LaMo2SbO9 in C2/c, #15, (10-1)-oriented surface, Sb-terminated, with half a layer of O, O, O, Mo, half a layer of O and MoO beneath, from the bulk band edges
functional: HSE
E_vac − E_VBM: 7.43 eV

K2NiF4-type calcium orthogermanate, (001)-oriented surface, O-terminated, with Ca beneath, from the bulk band edges
functional: r²SCAN
E_vac − E_VBM: 4.62 eV

BaCoN3 in C2/m, #12, (010)-oriented surface, BaCoN3-terminated, with BaCoN3 beneath, from the bulk band edges
functional: HSE
E_vac − E_VBM: 3.18 eV

GaBNP, free-standing 2D crystal
functional: GGA-PBEsol
E_vac − E_VBM: 5.43 eV